Q: What does HSE06+D3(BJ) give for 2H-TaS2 (-1.5% uniaxial strain along [1-100])?
A: The lowest zone-center optical phonon frequency (negative if imaginary) is 34.47 cm-1.

Q: What does r2SCAN+rVV10 give for C16H22F4I2N2 (P-1)?
A: The average Bader volume per C atom is 8.5 Å3, the average Bader volume per H atom is 6.6 Å3, the average Bader volume per N atom is 11.3 Å3, the average Bader volume per I atom is 39.7 Å3 and the average Bader volume per F atom is 15.0 Å3.

Task: estimate the DFT-HSE06 result for Mg6Si2N (Fm-3m).
Answer: DOS within ~0.2 eV of EF 0.324 states/eV per atom

Q: What does r2SCAN with HSE06 band edges give for Ge vacancy in Mg2Ge3O8 (C2/m) (site 2a at 0 0 0)?
A: The (3−/4−) defect level above the top of the valence band is 3.87 eV and the (3−/4−) defect level below the bottom of the conduction band is 1.45 eV.

Q: What does optB88-vdW give for InGaSe2Te (Cm) (-2.25% biaxial strain in the (001) plane, other dimensions held)?
A: The calculated band gap Eg is 0.0 eV.

Q: What does DFT-r2SCAN give for ScCo3B2 (P6/mmm) (+3% uniaxial strain along [11-20])?
A: The lowest zone-center optical phonon frequency (negative if imaginary) is 152.1 cm-1.

Task: estimate the SevenNet-l3i5 (machine-learned potential) result for VZnCd2Ga3 (C2/m).
Answer: formation energy from the elements 0.0 eV/atom

Task: estimate the LAK result for CuH (P63mc).
Answer: second-order elastic constant C33 158 GPa, second-order elastic constant C44 35.1 GPa and second-order elastic constant C66 28.7 GPa